## Ag3P11 in Cm, +2% biaxial strain in the (100) plane
r²SCAN results
remark: doubtful: the result may have an error that comes from the set-up or the analysis
longest P bond length in the first coordination shell: 2.597 Å